DFT results

r²SCAN predicts that hexagonal GaInO3 has a shear modulus of 83 GPa and a Young's modulus of 219 GPa.